{"formula": "Pt2CuZn", "sg": "Fm-3m", "xc": "DFT (PBEsol)", "unit cell volume [Å³]": 216.4, "number of formula units Z": 4}
{"formula": "AgHf2N3", "sg": "P-3m1", "xc": "HSE06 hybrid DFT", "unit-cell volume [Å³]": 76.28, "number of formula units Z": 1, "volume per atom [Å³]": 12.71}
{"formula": "MgGeO3", "sg": "C2/m", "xc": "MACE-MPA-0+D3(BJ) (machine-learned potential)", "conventional cell volume (20 atoms) [Å³]": 204.2}
{"formula": "Cs2SnTe4", "sg": "C2/c", "xc": "r²SCAN+rVV10", "unit cell volume [Å³]": 2593, "number of formula units Z": 8}
{"formula": "BiPtTe", "sg": "P213", "xc": "r²SCAN+rVV10", "volume of the unit cell (Z = 4) [Å³]": 299.4}
{"formula": "HgSn2As2", "sg": "C2/m", "xc": "r²SCAN+rVV10", "unit cell volume [Å³]": 255.5, "number of atoms in the cell": 10}
{"formula": "FePdPt2", "sg": "P4/mmm", "xc": "MACE-MPA-0 (machine-learned potential)", "unit cell volume (Z = 1) [Å³]": 59.60}
{"formula": "Mn2NiCu2", "sg": "P42/m", "xc": "r2SCAN meta-GGA", "conventional cell volume (10 atoms) [Å³]": 122.7}
{"formula": "ordered PbSe0.375Te0.125S0.5", "sg": "Pm", "xc": "DFT (PBEsol)", "conventional cell volume [Å³]": 442.9, "number of atoms in the cell": 16, "volume per atom [Å³]": 27.68}
{"formula": "Cr3W", "sg": "C2/m", "xc": "r2SCAN meta-GGA", "unit cell volume (Z = 2) [Å³]": 100.4, "volume per atom [Å³]": 12.55}
{"formula": "HfTaN2", "sg": "P-6m2", "xc": "DFT (PBE)", "unit cell volume [Å³]": 45.69, "number of atoms in the cell": 4}
{"formula": "KAg", "sg": "Pm-3m", "xc": "r²SCAN+rVV10", "conventional cell volume [Å³]": 63.42, "number of formula units Z": 1}
{"formula": "MgSn2Ge3O6", "sg": "Pmm2", "xc": "rVV10", "cell volume V [Å³]": 200.6, "number of formula units Z": 1}
{"formula": "Ni2Al5", "sg": "P63/mmc", "xc": "SevenNet-l3i5 (machine-learned potential)", "volume of the unit cell [Å³]": 397.7, "number of atoms in the cell": 28}
{"formula": "NdCo3In6", "sg": "Pmmn", "xc": "DFT (PBE)", "unit-cell volume (Z = 2) [Å³]": 406.6}
{"formula": "CrIr5", "sg": "Cmmm", "xc": "SOGGA", "unit-cell volume [Å³]": 162.3, "number of atoms in the cell": 12}
{"formula": "olivine MnFeSiO4", "xc": "r²SCAN+U", "unit cell volume [Å³]": 315.8, "number of formula units Z": 4}
{"formula": "HgS", "sg": "R3m", "xc": "PET-MAD-S 1.6 (machine-learned potential)", "volume of the conventional unit cell (hexagonal axes) [Å³]": 471.1, "number of formula units Z": 9}
{"formula": "Cu2CdIn2Se5", "sg": "Cm", "xc": "r²SCANh", "cell volume (Z = 2) [Å³]": 506.0, "volume per atom [Å³]": 25.30}
{"formula": "V4Fe7RhSi4", "sg": "P-43m", "xc": "r2SCAN meta-GGA", "remark": "doubtful", "unit cell volume (16 atoms) [Å³]": 181.0}
{"formula": "GeIBr", "sg": "Pmn21", "xc": "r²SCAN+rVV10", "volume of the conventional unit cell (6 atoms) [Å³]": 203.8}
{"formula": "Na3MgN", "sg": "P4/nmm", "xc": "r2SCAN meta-GGA", "cell volume V (Z = 2) [Å³]": 223.9}
{"formula": "Mn4Fe2Pt2PdNi", "sg": "I4mm", "xc": "DFT (PBEsol)", "unit cell volume (Z = 4) [Å³]": 516.1}
{"formula": "Y4C3Br4", "sg": "P2/m", "xc": "r²SCAN+D4", "volume of the conventional unit cell [Å³]": 253.2, "number of atoms in the cell": 11}
{"formula": "HfCoGa2", "sg": "Cmcm", "xc": "PET-OMat-S (machine-learned potential)", "volume of the conventional unit cell (Z = 4) [Å³]": 245.4, "volume per atom [Å³]": 15.34}
{"formula": "Pt2Ni2Cu3Ru", "sg": "Fmmm", "xc": "r2SCAN meta-GGA", "unit cell volume [Å³]": 401.1, "number of atoms in the cell": 32, "volume per atom [Å³]": 12.53}
{"formula": "PmSe", "sg": "Fm-3m", "xc": "r²SCAN+rVV10", "unit cell volume [Å³]": 205.0, "number of atoms in the cell": 8, "volume per atom [Å³]": 25.63}
{"formula": "rammelsbergite (NiAs2)", "sg": "Pnnm", "xc": "MACE-MPA-0 (machine-learned potential)", "cell volume [Å³]": 99.77, "number of formula units Z": 2}
{"formula": "GaTi4Ge2AsO16", "sg": "Pmma", "xc": "r2SCAN meta-GGA", "unit cell volume [Å³]": 478.6, "number of formula units Z": 2}
{"formula": "ZnPd2In", "sg": "Fm-3m", "xc": "HSE06 hybrid DFT", "volume of the unit cell [Å³]": 255.2, "number of formula units Z": 4}
{"formula": "Cd4ZnTe5", "sg": "Imm2", "xc": "bond-order (force field)", "unit cell volume [Å³]": 652.1, "number of formula units Z": 2}
{"formula": "L12 Zr3Al", "xc": "HSE06+D3", "cell volume [Å³]": 78.76, "number of formula units Z": 1}